DFT results

We ran strained cells' levels (r²SCAN, without spin-orbit coupling) on the zinc platinum oxide ZnPtO3 (R-3) and found that its electrons' deformation potential is 4.7 eV.